- Cr-Ir compound Cr3Ir7 (space group C2/m, no. 12): r²SCAN cell volume (20 atoms) 276.0 Å³, volume per atom 13.80 Å³
- La2GaN3 (lanthanum gallium nitride) (space group C2/c, no. 15): r2SCAN+rVV10 cell volume 739.7 Å³, number of formula units Z 8
- V-Mo-Os-Rh compound VMoOsRh (space group P2/m, no. 10): r²SCAN cell volume (Z = 2) 112.9 Å³
- B2AsSb (space group P-4m2, no. 115): r²SCAN cell volume 63.53 Å³, number of formula units Z 1
- Ca2GaSnN3 (calcium gallium tin nitride) (space group P21/m, no. 11): r²SCAN cell volume (Z = 2) 218.5 Å³
- HgAg2SiSeS3 (space group Cm, no. 8): HSE cell volume (16 atoms) 374.2 Å³
- CuAlTe2 (copper aluminum telluride) (space group I-42d, no. 122): r²SCAN cell volume 438.4 Å³, number of formula units Z 4, volume per atom 27.40 Å³
- MgZnO2 (magnesium zinc oxide) (space group P3m1, no. 156): PET-OMAD-S (machine-learned potential) cell volume 47.44 Å³, number of formula units Z 1
- TbCu4Ag (space group F-43m): r²SCAN cell volume (Z = 4) 355.4 Å³, volume per atom 14.81 Å³
- cubic PdSe2: MACE-MPA-0 (machine-learned potential) cell volume 245.0 Å³, number of formula units Z 4
- HfNb3Se6 (space group R-3): DFT-LDA cell volume (hexagonal axes) 1347 Å³, number of formula units Z 6
- Cr2SiO5 (space group I41/amd): r²SCAN cell volume 345.0 Å³, number of atoms in the cell 32